Calculated properties

When amorphous Ga0.8Al0.2O0.91N0.39/4H-SiC is calculated with r2SCAN (remark: a learned potential made the glass), the insulator density is 4.680 g/cm³ and the insulator's optical permittivity is 3.834. We ran r2SCAN on amorphous Ga2Si2O7/Ge (remark: a learned potential made the glass; this method failed its lab check) and found that its insulator density is 3.171 g/cm³ and its insulator's optical permittivity is 2.478. We ran r2SCAN on amorphous Al2Mg2O5/single-layer MoTe2 (remark: a learned potential made the glass; this method failed its lab check) and found that its insulator density is 2.834 g/cm³ and its insulator's optical permittivity is 2.681. When amorphous Ti0.6Zn0.4O1.6/GaN is calculated with r2SCAN (remark: a learned potential made the glass), the insulator density is 4.059 g/cm³ and the insulator's optical permittivity is 4.436. We ran r2SCAN on amorphous Zn0.6Ho0.4O1.2/GaN (remark: a learned potential made the glass) and found that its insulator density is 7.035 g/cm³ and its insulator's optical permittivity is 3.891. When amorphous Si0.8Ti0.2O2/GaN is calculated with r2SCAN (remark: a learned potential made the glass), the insulator density is 2.36 g/cm³ and the insulator's optical permittivity is 2.44. When amorphous Al0.8Dy0.2O1.5/GaN is calculated with r2SCAN (remark: a learned potential made the glass), the insulator density is 4.12 g/cm³ and the insulator's optical permittivity is 2.86. We ran r2SCAN on amorphous La0.8Be0.2O1.02N0.25/single-layer WS2 (remark: a learned potential made the glass; this method failed its lab check) and found that its insulator density is 5.732 g/cm³ and its insulator's optical permittivity is 4.541.